Calculated properties

body-centered tetragonal Li₃BN₂; r²SCAN; bandgap pressure coefficient α_P 29.0 meV/GPa; calculated volume deformation potential of the band gap a_V -2.03 eV; calculated hydrostatic deformation potential of the lowest direct gap (dE/d ln V) -2.03 eV; inverse volume compressibility 70.0 GPa
C₆H₁₀CoO₆ in C2/c; r²SCAN+U+rVV10; bandgap pressure coefficient α_P -95.8 meV/GPa; calculated volume deformation potential of the band gap a_V 3.20 eV; calculated hydrostatic deformation potential of the lowest direct gap (dE/d ln V) 3.30 eV; relative change in magnetic moment per unit volumetric strain, (dM/M)/(dV/V) -0.03; inverse volume compressibility 33.4 GPa
TiMgLa₂O₆ in R3̄; r²SCAN; bandgap pressure coefficient α_P 8.8 meV/GPa; calculated volume deformation potential of the band gap a_V -1.45 eV; calculated hydrostatic deformation potential of the lowest direct gap (dE/d ln V) -1.41 eV; inverse volume compressibility 164 GPa
Zn2InO2(PO4) in C2/c; r²SCAN; bandgap pressure coefficient α_P 17.0 meV/GPa; calculated volume deformation potential of the band gap a_V -2.09 eV; calculated hydrostatic deformation potential of the lowest direct gap (dE/d ln V) -2.01 eV; inverse volume compressibility 123 GPa